First-principles data

We ran DFT-r2SCAN on Mg5Rh4Ir in P4/mmm and found that its free-carrier plasma frequency is 7.03 eV, its r.m.s. Fermi speed is 7.59 ×10⁵ m/s, its bulk resistivity × electron mean free path is 7.91 ×10⁻¹⁶ Ω m², its lowest plasma frequency ωp is 6.52 eV, its maximum Drude plasma frequency is 7.27 eV and its best-axis ρλ is 7.27 ×10⁻¹⁶ Ω m². When MnTiO4 (10-1) in P21/c, #14 (2 O termination above MnTi, from the bulk band edges) is calculated with r2SCAN+U, the CBM depth below vacuum is 6.38 eV. When Sb7O5F11 in C2, #5 (at 2.5 GPa) is calculated with evGW0@r2SCAN, the computed electronic band gap is 5.66 eV. We ran r2SCAN with HSE06 band edges on F on the O site (F_O) in BaAu2O4 in I41/a, #88 (remark: further charges may be stable) and found that its photoluminescence linewidth at 300 K for recombination of a valence-band hole with the defect in charge state 0 is 0.49 eV.